DFT results

* Nb3MoS7Se (P3m1): GFN1-xTB (tight binding) (remark: doubtful: it relaxed to a cell whose proportions differ from the given one's by over 8%) conventional cell volume 200.7 Å³, number of formula units Z 1
* Na2S (P63/mmc): DFT-LDA unit-cell volume (Z = 2) 114.1 Å³
* CsCl-type LiAu (Pm-3m): DFT (PBEsol) (remark: doubtful) unit cell volume (2 atoms) 29.39 Å³, volume per atom 14.69 Å³
* barium arsenide (BaAs2) (C2/c): r2SCAN meta-GGA volume of the unit cell (12 atoms) 347.2 Å³
* SnGeSeTe (P4mm): r2SCAN meta-GGA (remark: doubtful: the cell's symmetry or starting geometry may have kept it from a lower structure) cell volume 112.7 Å³, number of formula units Z 1, volume per atom 28.18 Å³
* SnSi3O8 (C2): N12 volume of the conventional unit cell 403.6 Å³, number of formula units Z 2, volume per atom 16.82 Å³
* ordered W0.5Mo0.5O3 (Pm): rev-vdW-DF2 cell volume (8 atoms) 101.8 Å³
* manganese gallium boride (MnGaB) (Pmmn): r2SCAN meta-GGA cell volume V 419.0 Å³, number of formula units Z 12, volume per atom 11.64 Å³
* K (Fm-3m): DFT (PBE) unit cell volume (4 atoms) 293.7 Å³
* titanium rhodium boride (TiRh3B) (Pm-3m): DFT (PBEsol) cell volume V (Z = 1) 65.21 Å³
* In2GaTe2Se (P3m1): PET-OMAD-S (machine-learned potential) conventional cell volume (6 atoms) 156.5 Å³
* YZrCoNiAl (Pmm2): MACE-MPA-0 (machine-learned potential) volume of the unit cell (10 atoms) 174.2 Å³
* tungsten iridium nitride (W3Ir2N) (P4_132): r2SCAN meta-GGA volume of the conventional unit cell 318.5 Å³, number of atoms in the cell 24
* Ir-Cu compound IrCu5 (R32): r2SCAN+rVV10 cell volume V (hexagonal axes) 214.7 Å³, number of formula units Z 3
* sodium lithium silver carbide (Na2LiAg3C6) (R32): DFT (PBEsol) volume of the unit cell (hexagonal axes, Z = 3) 704.7 Å³
* Mo3Be (Pm-3n): r2SCAN meta-GGA conventional cell volume 112.7 Å³, number of atoms in the cell 8